Calculated properties

According to r²SCAN+rVV10, K₂AgNbTe₄ [Fddd, orthorhombic] has a field gradient Vzz (Nb) of -1.96 ×10²¹ V/m², a field gradient's asymmetry (Nb) of 0.45, a quadrupole coupling size (Nb) of 15.1 MHz, a highest NQR line (Nb) of 2.48 MHz, a field gradient Vzz (Te) of 13.8 ×10²¹ V/m² and a field gradient's asymmetry (Te) of 0.41.
According to r2SCAN, BaLaIn₂Sn₂ [P3̄m1, trigonal] has a field gradient Vzz (Sn) of 2.87 ×10²¹ V/m² and a field gradient's asymmetry (Sn) of 0.00.
At the r²SCAN+rVV10 shifted to the HSE06 gap level, Cs₄La₃BiS₈ [R3̄m, rhombohedral] shows an onset of direct absorption at 1 per μm of 3.63 eV, a calculated onset above band gap of 0.53 eV, an onset of direct absorption at 10 per μm of 3.85 eV, a direct absorption at 589 nm of 0.00 per μm and an efficiency of an ideal solar cell 0.5 μm thick by direct absorption of 0.8 %.
At the r²SCAN+D3(BJ) level, ordered NaGaS₁.₅Se₀.₅ [P3m1, trigonal] (under 3 GPa pressure) shows a calculated band gap of 0.00 eV.
At the r2SCAN level, ZrWAl [Imma] shows an interband ε2 (0.5 eV) of 57, an interband ε2 (0.75 eV) of 37, an interband ε2 (1 eV) of 40, an interband ε2 (1.25 eV) of 40, an interband ε2 (1.5 eV) of 32 and an interband ε2 (2 eV) of 23.
According to r2SCAN, Er₃Ni₆Ga₂ [Im3̄m, cubic] (remark: metallic, and in good metals electrons carry most of the heat) has an electronic thermal conductivity by Wiedemann Franz at 300 K of 8.3 W/(m K), a bulk over shear modulus of 1.90, a longitudinal sound speed of 4.50 km/s, a transverse sound speed of 2.50 km/s, a mean sound speed of 2.79 km/s, a Debye temperature of 334 K and a minimum lattice thermal conductivity of 0.86 W/(m K).
According to r²SCAN+rVV10, CsBiSe₂ [R3̄m, rhombohedral] has a mean electron effective mass of 0.22 electron masses.
At the r2SCAN level, MgAl3SiO6(BO3) [Pnma] shows a gap slope with pressure of 27.6 meV/GPa, a calculated gap slope with log volume of -4.15 eV, a calculated least direct gap slope with log volume of -4.15 eV and a hydrostatic bulk modulus of 151 GPa.